First-principles data

We ran r2SCAN+rVV10 on a-AlSiON (34.1 at.% Al, 9.6 at.% Si, 28.1 at.% O and 28.1 at.% N) (remark: a learned potential made the glass) and found that its vibrational entropy S_vib at 300 K is 1.44 k_B per atom and its zero-point vibrational energy (ZPVE) is 96.9 meV/atom.
When TiAlScO5 [P21/c, #14] is calculated with PET-MAD, harmonic, on a structure that the potential relaxed and DFT didn't, the ω_upper/ω_lower of the lowest phonon gap (MLIP, 1 if none) is 1, the MLIP zero-point energy E_ZPE is 76.4 meV/atom and the vibrational contribution to the entropy at T = 298 K (ML potential) is 120.8 J/(mol K).